Compound; Symmetry; Functional; Result
ZrPdSb; Pnma; r²SCAN; "cell volume V 236.9 Å³; number of atoms in the cell 12"
B₂PN; Amm2; r2SCAN+rVV10; "cell volume V 99.04 Å³; number of formula units Z 2"
HoCoPd6; Fm-3m; r²SCAN; "cell volume V 500.5 Å³; number of formula units Z 4; volume per atom 15.64 Å³"
Cu₄Pt₄Au; Imm2; PET-OMAD-S (machine-learned potential); "cell volume V 247.3 Å³; number of atoms in the cell 18"
cubic perovskite lead metastannate; Pm3̄m; PBEsol; cell volume V (5 atoms) 67.69 Å³
ZnSnPAs; R3m; PET-OMAD-S (machine-learned potential); cell volume V (hexagonal axes, 12 atoms) 283.4 Å³
PbGeS₂; Amm2; r2SCAN+rVV10+SOC; "cell volume V 181.1 Å³; number of atoms in the cell 8"
Ti₆Ga₂N; P3̄m1; PBEsol; "cell volume V 129.6 Å³; number of formula units Z 1; volume per atom 14.40 Å³"
Zr₂N; P4₂/mnm; r²SCAN; "cell volume V 96.90 Å³; number of atoms in the cell 6; volume per atom 16.15 Å³"
CaBeSi; P6₃/mmc; r2SCAN+rVV10; "cell volume V (Z = 2) 113.2 Å³; volume per atom 18.86 Å³"
Cs₂Dy₄O₇; P3̄1m; r²SCAN; "cell volume V (13 atoms) 237.8 Å³; volume per atom 18.29 Å³"
Mg₄La₂PtZn; Amm2; PBEsol; "cell volume V 372.3 Å³; number of atoms in the cell 16"